First-principles data

Within DFT-r2SCAN, SrZn2Sb2 (I4/mmm) is found to have a cell volume (10 atoms) of 263.2 Å³.
Within DFT-r2SCAN, Ba2UVS6 (Fm-3m) is found to have a cell volume (Z = 4) of 980.8 Å³ and a volume per atom of 24.52 Å³.
Cl2 Mo1 P2 Re1 (P6̄m2, hexagonal) was studied in PBE+D3(BJ), where its cell volume (Z = 1) equals 98.82 Å³.
Within DFT-r2SCAN, BaPdAgZn (R3m) is found to have a cell volume (hexagonal axes) of 297.9 Å³, a number of atoms in the cell of 12 and a volume per atom of 24.83 Å³.
AgScV₂O₆ (silver scandium vanadium oxide) (P4/mmm, tetragonal) was studied in PET-OMat-S (machine-learned potential), where its cell volume (Z = 1) equals 111.5 Å³.
Within DFT-r2SCAN, Al1 Cd1 P1 Te1 (R3m, rhombohedral) is found to have a cell volume (hexagonal axes, 12 atoms) of 319.7 Å³ and a volume per atom of 26.64 Å³.
Within r2SCAN+rVV10, NaInSnTe₄ (sodium indium tin telluride) (I4̄, tetragonal) is found to have a cell volume of 534.0 Å³ and a number of atoms in the cell of 14.
Within SevenNet-l3i5 (machine-learned potential), HfZrTi2Si4 (Pm) is found to have a cell volume of 131.0 Å³, a number of formula units Z of 1 and a volume per atom of 16.37 Å³.
Ca2Pd4SiGeP2 (Amm2) was studied in DFT-HSE06, where its cell volume equals 346.2 Å³, its number of atoms in the cell equals 20 and its volume per atom equals 17.31 Å³.
Within DFT-PBEsol, PdNiPtSi₂ (palladium nickel platinum silicide) (Pmc2₁, orthorhombic) is found to have a cell volume of 131.0 Å³ and a number of formula units Z of 2.
Within DFT-HSE06, GdVO4 (I41/a) is found to have a cell volume (24 atoms) of 292.5 Å³.
Sr₁₁Ag₄In₉ intermetallic (Cmmm, orthorhombic) was studied in DFT-r2SCAN, where its cell volume (Z = 2) equals 1488 Å³.